Simulation summary

Crystal	Space group	Theory	Result	experiment
α-quartz GeO₂	-	LDA	calculated Eg^dir 3.54 eV	band gap = 6.6 eV (hexagonal, quartz type)
C₂₁H₁₃ClO	P1̄, triclinic	HSE06	calculated Eg^dir 2.62 eV; bandgap calculated with spin–orbit coupling (SOC) 2.62 eV	-